At the r²SCAN level, W3Ti [Fm-3m] shows a total magnetic moment of 0.00 μB/formula unit.
At the PBEsol+SOC level, VSb4 [C2/c] (remark: another spin order may be lower) shows a net moment of 0.70 μB/formula unit.
At the r²SCAN+rVV10 level, VSc2Te5 [P-3m1] shows a total spin moment per formula unit of 0.00 μB.
According to r²SCAN, AlCo3Fe2 [P-3m1] has a magnetic moment per formula unit of 9.98 μB.